Crystal & Symmetry & System & Theory & Remark & Result \\
\hline
PdC$_6$N$_4$H$_8$Cl$_2$ & P-1 & - & r2SCAN+rVV10 & - & V$_{zz}$(Cl) 18.6 ×10²¹ V/m²; Cl quadrupolar asymmetry parameter η$_Q$ 0.16; Cl quadrupolar coupling magnitude 36.8 MHz; position of the highest-frequency peak in the chlorine NQR spectrum 18.5 MHz \\
monoclinic zinc diarsenide(001) & - & outermost layer ZnAs, subsurface ZnAs and 2 As, from the bulk band edges & HSE06 hybrid DFT & - & surface electron affinity (EA) 3.88 eV \\
BYF & C2/m & holes & HSE06 + spin-orbit coupling & The holes are so heavy that they may hop rather than move in bands, which the calculation assumes & maximum power factor divided by relaxation time at 300 K 5.4 ×10¹⁰ W/(m K² s); maximum power factor divided by relaxation time at 600 K 4.8 ×10¹⁰ W/(m K² s); maximum power factor divided by relaxation time at 900 K 5.6 ×10¹⁰ W/(m K² s) \\
Cl$_3$O$_{10}$Se$_2$Tb$_5$ & C2/m & - & r2SCAN shifted to the HSE06 gap & - & principal index of refraction at λ = 589 nm with vibration direction 27° from c 1.87; real part of the refractive index for E ∥ b at 589 nm 1.93; n (λ = 589 nm, E at 27° to a) 1.98 \\